DFT results

- VCoAs [F-43m], temperature: 300: self-consistent phonons (a learned potential corrected by r2SCAN, on DFT's structure as the potential relaxed it when warm) SCPH vibrational entropy S_vib at 300 K (r2SCAN-corrected potential) 85.8 J/(mol K), dynamical stabilization temperature (SCPH, r2SCAN-corrected potential) 0.0 K, anharmonicity score at 300 K for classical nuclei from SCPH with an r²SCAN-corrected ML potential 0.21
- SrO2 [I4/mmm], temperature: 300: self-consistent phonons (a learned potential corrected by r2SCAN, on DFT's structure as the potential relaxed it when warm) SCPH vibrational entropy S_vib at 300 K (r2SCAN-corrected potential) 79.5 J/(mol K), dynamical stabilization temperature (SCPH, r2SCAN-corrected potential) 0.0 K, anharmonicity score at 300 K for classical nuclei from SCPH with an r²SCAN-corrected ML potential 0.44 [experiment: standard entropy = 54 J/(mol K)]